Simulation summary

| Formula | Symmetry | Method | Result |
|---|---|---|---|
| H in Cu with 100 ppm Ti at 290 °C | - | PBE with harmonic solubility and trapping | log10 of the apparent Sieverts' constant in mol/(m³ Pa^½) -4.55 |
| KCO$_2$(NO$_3$) | Pm | r²SCAN | density 1.78 g/cm³; cohesive energy 4.57 eV/atom |